SevenNet-l3i5 (machine-learned potential) gives Ag3KSe2 (#12) a unit-cell volume of 601.2 Å³, a number of atoms in the cell of 24 and a volume per atom of 25.05 Å³.
DFT-r2SCAN predicts that rock-salt CsH (Fm-3m) has a unit-cell volume (8 atoms) of 259.3 Å³.
DFT-r2SCAN gives NiCu3O4 (#2) a unit-cell volume of 77.76 Å³, a number of atoms in the cell of 8 and a volume per atom of 9.720 Å³.
PBE+D3 predicts that layered hexagonal AlN (P63/mmc) has a unit-cell volume (4 atoms) of 39.38 Å³.
DFT-PBEsol gives Ge2Sb2Se5 (Cm) a unit-cell volume of 453.8 Å³ and a number of atoms in the cell of 18.
RPBE predicts that TlGaTe2 (thallium gallium telluride) (#140) has a unit-cell volume of 562.2 Å³ and a number of formula units Z of 4.
SevenNet-l3i5+D3(BJ) (machine-learned potential) gives Mg2PI (#160) a unit-cell volume (hexagonal axes) of 338.7 Å³ and a number of atoms in the cell of 12.
AM05 gives LiGe2H3O5 (#1) a unit-cell volume of 139.8 Å³ and a number of atoms in the cell of 11.
DFT-r2SCAN gives TlKS (#156) a unit-cell volume (Z = 1) of 96.07 Å³.
DFT-r2SCAN gives InSn (I-4m2) a unit-cell volume of 108.9 Å³ and a number of atoms in the cell of 4.
PET-MAD-S 1.6 (machine-learned potential) gives In2Ga4PAs5 (Pm) a unit-cell volume (12 atoms) of 290.3 Å³.
DFT-r2SCAN predicts that Cu6Ba2P3 (#189) has a unit-cell volume of 220.1 Å³ and a number of formula units Z of 1.
DFT-r2SCAN predicts that InCrO4Cl (C2/m) has a unit-cell volume of 486.4 Å³ and a number of atoms in the cell of 28.
PET-OMAD-S (machine-learned potential) predicts that Ba3MgSe4 (Pm-3m) has a unit-cell volume (8 atoms) of 260.4 Å³ and a volume per atom of 32.54 Å³.
PET-OMat-S (machine-learned potential) gives Au2Ag6TeSe3 (#146) a unit-cell volume (hexagonal axes) of 855.4 Å³ and a number of formula units Z of 3.
optB86b-vdW predicts that BiHf (#129) has a unit-cell volume (Z = 2) of 102.3 Å³ and a volume per atom of 25.57 Å³.
DFT (LDA) predicts that InScN2 (R3m) has a unit-cell volume (hexagonal axes) of 174.1 Å³ and a number of atoms in the cell of 12.
PET-OMAD-S+D3(BJ) (machine-learned potential) gives WMoTeSSe2 (Pm) a unit-cell volume of 230.7 Å³ and a number of atoms in the cell of 12.
DFT-r2SCAN gives WScB4 (#191) a unit-cell volume (6 atoms) of 55.02 Å³.
DFT-r2SCAN gives Ti2Nb3ZrGe4 (#38) a unit-cell volume of 337.3 Å³ and a number of formula units Z of 2.
DFT-PBEsol predicts that α-quartz SiO2 (P3221) has a unit-cell volume of 116.1 Å³, a number of atoms in the cell of 9 and a volume per atom of 12.90 Å³.
SevenNet-l3i5 (machine-learned potential) predicts that WN (P63mc) has a unit-cell volume of 47.79 Å³, a number of atoms in the cell of 4 and a volume per atom of 11.95 Å³.
DFT-PBEsol gives Ni2PtCo (#119) a unit-cell volume of 93.40 Å³ and a number of atoms in the cell of 8.
PW91 predicts that ScBAl2N4 (#6) has a unit-cell volume (8 atoms) of 81.79 Å³.